Ti8Ir4PtAu3Zn2 (space group Amm2) | DFT (r2SCAN) (remark: the magnetic order is undecided) | total spin moment 0.00 μB/formula unit
CaCo$_{2}$Ga$_{2}$B (space group P4/mmm, No. 123) | DFT (r2SCAN) | total spin moment 0.00 μB/formula unit